DFT results

Calculations on Co2PBr (P3m1) with rev-vdW-DF2 (remark: another spin order may be lower) yield a net moment per formula unit of 1.37 μB.

With r2SCAN, we obtain for K2Fe6O7 (potassium iron oxide) (Pnnm) a net moment per formula unit of 0.01 μB.

With HSE06, we obtain for CrPb2 (P6222) (remark: another spin order may be lower) a net moment per formula unit of 4.64 μB.

Calculations on SrSc2Ac2O7 (strontium scandium actinium oxide) (I4/mmm) with PBE yield a net moment per formula unit of 0.00 μB.

Calculations on SnNbSe2 (P-6m2) with r2SCAN+rVV10 yield a net moment per formula unit of 0.00 μB.

Calculations on the Co-Cu compound CoCu (Pm-3m) with PBE (remark: another spin order may be lower) yield a net moment per formula unit of 1.50 μB.

Calculations on CaCoOS (Cmc21) with mTASK yield a net moment per formula unit of 0.00 μB.

Calculations on AuAlS2 (gold aluminum sulfide) (I-42d) with r2SCAN yield a net moment per formula unit of 0.00 μB.

With r2SCAN, we obtain for the Y-Co compound YCo (Pm-3m) a net moment per formula unit of 0.00 μB.

Calculations on yttrium pyrogermanate (P2_1/m) with r2SCAN+rVV10 yield a net moment per formula unit of 0.00 μB.

Calculations on Fe4RhP (iron rhodium phosphide) (P-3m1) with r2SCAN yield a net moment per formula unit of 11.09 μB.

With PBE, we obtain for VPtSSe3 (Pm) (remark: another spin order may be lower) a net moment per formula unit of 0.95 μB.